Crystal; Symmetry; Theory; Result
InZn₁₁Pd; #12; r2SCAN; "unscreened Drude ħω_p 6.84 eV; lowest unscreened intraband plasma energy over electric-field directions 6.58 eV; energy of the lowest plasmon mode 11.94 eV; localized surface plasmon resonance quality factor −ε_1/ε_2 at 633 nm 0.98; absorptance averaged over the solar spectrum in the opaque limit 19 %; light transmittance τ_v of a 10 nm layer 13 %"
Ga₂Au₂Mg₂Sr; #166; r2SCAN; "unscreened Drude ħω_p 5.35 eV; lowest unscreened intraband plasma energy over electric-field directions 3.98 eV; energy of the lowest plasmon mode 11.52 eV; localized surface plasmon resonance quality factor −ε_1/ε_2 at 633 nm 0.58; absorptance averaged over the solar spectrum in the opaque limit 38 %; light transmittance τ_v of a 10 nm layer 44 %"
Os₃MnZr₂; #166; r2SCAN; "unscreened Drude ħω_p 3.45 eV; lowest unscreened intraband plasma energy over electric-field directions 3.34 eV; energy of the lowest plasmon mode 16.20 eV; absorptance averaged over the solar spectrum in the opaque limit 37 %; light transmittance τ_v of a 10 nm layer 14 %; spectral width of the indefinite-permittivity range 0.00 eV"
SrRuSi3; I4mm; r2SCAN; "unscreened Drude ħω_p 4.39 eV; lowest unscreened intraband plasma energy over electric-field directions 3.89 eV; energy of the lowest plasmon mode 16.07 eV; localized surface plasmon resonance quality factor −ε_1/ε_2 at 633 nm 0.59; absorptance averaged over the solar spectrum in the opaque limit 37 %; light transmittance τ_v of a 10 nm layer 33 %"